Simulation summary

compound; space group; system; method; remark; result
lithium uranium sulfide (Li4US5); I4/m, no. 87; -; DFT (r2SCAN); -; "U–S nearest-neighbor distance 2.50 angstrom; Li–S nearest-neighbor distance 2.54 angstrom"
InCoTeO6; P312, no. 149; -; r2SCAN+U; -; "centre of the most intense infrared absorption band 533 1/cm; absolute infrared intensity of the most intense band 2427 km/mol; ΣI_IR 5405 km/mol; frequency of the highest polar LO mode 742 1/cm"
rubidium nickel technetium oxide (RbNiTc2O8); C2/m, no. 12; -; hybrid DFT (HSE06); -; calculated bandgap Eg for a single spin orientation 4.12 eV
BaVO6P; P2_1/c, no. 14; mobile electrons; HSE06 with spin–orbit coupling; The electrons are so heavy that they may hop rather than move in bands, which the calculation assumes; "Seebeck coefficient S at T = 600 K and doping concentration 1e+18 cm⁻³ -762 μV K⁻¹; Seebeck coefficient S at T = 600 K and doping concentration 1e+19 cm⁻³ -564 μV K⁻¹; Seebeck coefficient S at T = 600 K and doping concentration 1e+20 cm⁻³ -365 μV K⁻¹; Seebeck coefficient S at T = 600 K and doping concentration 1e+21 cm⁻³ -162 μV K⁻¹"
rubidium potassium sulfide (RbKS); Pnma, no. 62; mobile electrons; HSE06 with spin–orbit coupling; -; "Seebeck coefficient S at T = 600 K and doping concentration 1e+18 cm⁻³ -435 μV K⁻¹; Seebeck coefficient S at T = 600 K and doping concentration 1e+19 cm⁻³ -242 μV K⁻¹; Seebeck coefficient S at T = 600 K and doping concentration 1e+20 cm⁻³ -86 μV K⁻¹"
Ag2SiSe3; Cmc2_1, no. 36; -; r2SCAN with spin–orbit coupling; The undoped crystal's own electrons and holes change the coefficient by 10 μV/K or more up to 10¹⁸ per cm³ at 900 K, and the second set's often at heavier doping and lower temperature too. Those values hang on the gap, and on giving electrons and holes the same relaxation time. r2SCAN usually makes a gap too narrow. HSE06 gives these bands a gap of 1.47 eV; "undoped electrical conductivity over relaxation time along the a axis at 600 K 0.00046 ×10¹⁸ per Ω m s; undoped electrical conductivity over relaxation time along the a axis at 900 K 0.016 ×10¹⁸ per Ω m s; intrinsic electrical conductivity in the b direction divided by the relaxation time at 600 K 0.00037 ×10¹⁸ per Ω m s; intrinsic electrical conductivity in the b direction divided by the relaxation time at 900 K 0.014 ×10¹⁸ per Ω m s; undoped electrical conductivity over relaxation time along the c axis at 600 K 0.00066 ×10¹⁸ per Ω m s; undoped electrical conductivity over relaxation time along the c axis at 900 K 0.024 ×10¹⁸ per Ω m s"
Ga2Se2Te; I41md; -1.5% biaxial strain in the (001) plane; hybrid DFT (HSE06); -; calculated Eg 2.60 eV
LiPdIn2 intermetallic; Fm-3m, no. 225; -; DFT (r2SCAN); -; "real permittivity ε′ at 633 nm 1.3; ε″(633 nm) 21"
Ca3Al3NbSi2O14; P321; Li on Ca's site, in the growth that favours it most; r2SCAN with HSE06 band edges; -; defect formation enthalpy with the Fermi energy at midgap 1.38 eV
Y3IrPt2Sn3 intermetallic; P-62m, no. 189; -; DFT (r2SCAN); -; "electron–phonon coupling constant λ 0.22; share of the total EPC constant due to the three lowest-frequency phonon branches 20 %; superconducting critical temperature Tc 0.00 K; superconducting Tc from anisotropic theory 0.00 K; renormalized Sommerfeld coefficient γ0(1 + λep) 9.7 mJ/(K² mol of formula units); N(EF) for both spins 0.38 per eV per atom"
chalcopyrite-type zinc tin antimonide; -; -; r2SCAN+rVV10 with the gap of HSE06, with independent particles; -; "k_film(193 nm) 2.37; index of refraction of the film at 193 nm 0.99; layer thickness d (OD = 3, λ = 193 nm) 47 nm"
Rb2Pt(CN)4; Imma; -; DFT (r2SCAN); -; E_form -0.27 eV atom⁻¹
CuCo2Al3 intermetallic; P4/mmm, no. 123; -; HISS; -; lowest zone-centre optic mode frequency (negative when imaginary) 134.2 1/cm
YTaCo intermetallic; P4/nmm, no. 129; -; DFT (r2SCAN); -; "modulus of rigidity 44.8 GPa; Young's modulus of elasticity 119 GPa; Poisson's ratio 0.33; crystal density 9.19 g/cm3; modulus of hydrostatic compression 114 GPa; Ranganathan–Ostoja-Starzewski anisotropy index 0.17"
potassium copper tantalum selenide (K2CuTaSe4); Fddd, no. 70; -; r2SCAN+rVV10; -; "average Bader charge of K 0.84 e; average Bader charge of Cu 0.33 e; average Bader charge of Ta 1.74 e; average Bader charge of Se -0.94 e"
zinc-blende boron nitride; -; interstitial Si diffusion, neutral charge state; hybrid DFT (HSE06); At the highest saddle the closed shell isn't the lowest electronic state; Em (3D) 5.92 eV